Computed values

1. rhombohedral Ba₄IrO₆ (R3̄c, no. 167): r2SCAN meta-GGA m_e* in the ab plane 46 m0
2. orthorhombic LaAs₃O₉ (C222₁, no. 20): r2SCAN meta-GGA electron m* (∥ a) 0.59 m0, conduction-band effective mass along c 0.69 m0, electron effective mass m_e* along the b direction 0.79 m0
3. MnIrO6 (C2): r2SCAN+rVV10 electron m* (∥ a) 1.8 m0, electron effective mass m_e* along the b direction 2.0 m0
4. ReTcS4 (P-1): r2SCAN+rVV10 electron mass 18° off the [11̄1] direction 0.64 m0, electron effective mass m* along a direction tilted 25° from the reciprocal axis a* 1.1 m0, electron mass 20° off the [111] direction 5.7 m0
5. monoclinic Ca₃Mo₂Si₄O₁₄ (C2/c, no. 15): r2SCAN+U electron effective mass m* along a direction tilted 8° from the reciprocal axis a* 0.48 m0, electron effective mass in a direction tilted 8 degrees from the c axis 0.56 m0, electron effective mass m_e* along the b direction 0.57 m0
6. tetragonal CaLa₂Te₄ (I4̄2d, no. 122): r2SCAN+rVV10 m_e* in the ab plane 0.72 m0, conduction-band effective mass along c 0.45 m0
7. trigonal CsCaDyBr₆ (P3̄1c, no. 163): r2SCAN+rVV10 m_e* in the ab plane 5.4 m0, conduction-band effective mass along c 11 m0
8. Rb2DyYTe4 (P2/m): r2SCAN+rVV10 electron effective mass at 3° from the normal to the ab plane 0.73 m0, electron effective mass perpendicular to that direction 0.44 m0